Computed values

Formula	Space group	System	Method	Remark	Result
amorphous titanium tellurium oxide (Ti₀.₈₆Te₀.₁₄O₂)	-	-	r²SCAN+rVV10	a learned potential made the glass	density 4.172 g/cm³; Young's modulus 104.788 GPa; mean coordination of the cations 5.380; mean bond length 1.938 Å; formation energy -2.981 eV/atom
Tb₆Mn₂₃	Fm3̄m, no. 225	-	r²SCAN	-	states at the Fermi level 0.44 per eV per atom
NH4Cl	P63mc	-	r²SCAN + SOC	-	valence spin splitting 0.00 meV; conduction spin splitting 0.00 meV
fluorite calcium difluoride	-	pair made of a Na dopant on a Ca site and a F monovacancy (Na_Ca–V_F)	HSE	-	net spin moment (charge +1) 1 μB; net spin moment (charge 0) 0 μB; net spin moment (charge -1) 1 μB; net spin moment (charge -2) 0 μB